LiSi3P3 [Pbam] by DFT (r2SCAN) => E_f -0.3 eV atom⁻¹
BiGeTe3 [P-31m, no. 162] by r²SCAN+rVV10 => E_exfol 16.4 meV Å⁻², per-atom exfoliation energy 77 meV/atom, exfoliation energy from a more stable stacking 17.0 meV Å⁻²
AuPt2Mg4 [R-3m, no. 166] by DFT (r2SCAN) => elastic stiffness constant C11 150 GPa, elastic stiffness constant C12 77.2 GPa, elastic stiffness constant C13 62.5 GPa, elastic stiffness constant C33 142 GPa, elastic stiffness constant C44 35.6 GPa, elastic stiffness constant C14 -1.6 GPa
Bi2O2ClBr, freestanding sheet, under -2% of biaxial strain in its plane by DFT-PBEsol (remark: doubtful) => VBM depth below vacuum 7.1 eV
Ir2La3Ge3 [Cmcm, no. 63] by DFT (r2SCAN) => free-carrier plasma energy without interband screening 2.48 eV, minimum unscreened ħω_p over polarizations 1.74 eV, lowest plasmon excitation energy 14.49 eV, solar-weighted absorptance of an optically thick sample 48 %, daylight transmittance of a 10 nm film 28 %, hyperbolic spectral bandwidth Δ(ħω) 0.00 eV
Sn3AuY5 [P63/mcm, no. 193] by DFT (r2SCAN) => average volume of yttrium atoms by Bader partitioning 17.8 Å3, average volume of gold atoms by Bader partitioning 29.0 Å3, average volume of tin atoms by Bader partitioning 41.7 Å3
CrAlSbO6 [P42nm, no. 102], at 600 K by r²SCAN+U => upper cut-off frequency enclosing 50% of the integrated spectral thermal conductivity κ(ω) for 100 nm grains 122 cm⁻¹, upper cut-off frequency enclosing 90% of the integrated spectral thermal conductivity κ(ω) for 100 nm grains 355 cm⁻¹
Ti5NbSn2 [I4/mmm] by DFT (r2SCAN) => free-carrier plasma energy without interband screening 2.81 eV, minimum unscreened ħω_p over polarizations 2.60 eV, lowest plasmon excitation energy 17.24 eV, plasmonic figure of merit −ε′/ε″ at 633 nm 0.08, solar-weighted absorptance of an optically thick sample 42 %, daylight transmittance of a 10 nm film 24 %
RuMnCo2Sc2Ge4 [C222, no. 21] by rMS-RPBEl (remark: not the ground state) => magnetization M 0.3 μB/atom
InAuPd4 [C2/m, no. 12], at 3 GPa by DFT (r2SCAN) => calculated Eg 0.0 eV
SnRb4CsP3 [P21/c, no. 14] by r²SCAN+rVV10 => ρ 3.75 g cm⁻³, energy of cohesion 2.50 eV atom⁻¹
Co3LuB2 [P6/mmm, no. 191] by DFT (r2SCAN) => magnetization 0.050 T, spin polarization of the density of states at the Fermi level -5 %
CuCaBaS3 [C2/m, no. 12] by DFT (r2SCAN) => ωp 1.11 eV, root-mean-square Fermi velocity 1.63 ×10⁵ m/s, interconnect figure of merit ρλ 70.6 ×10⁻¹⁶ Ω m², ħω_p,min 0.34 eV, highest plasma frequency ωp in any direction 1.70 eV, ρ0λ along the best axis 32.3 ×10⁻¹⁶ Ω m²
zinc-blende AlAs [F-43m], -1% biaxial strain in the (111) plane by DFT (r2SCAN) => strain-induced change in total energy 2.537 meV/atom, mean in-plane stress (negative in compression) -1.797 GPa
TiZrSc2O [P4/mmm, no. 123] by DFT (r2SCAN) => C_abs/V of a small sphere in water (400–700 nm) 18 μm²/μm³, C_abs/V of a small sphere in water (700–1350 nm) 5.9 μm²/μm³
Cu3Pt4Mn2 [C2/m, no. 12] by DFT (r2SCAN) => B0 189 GPa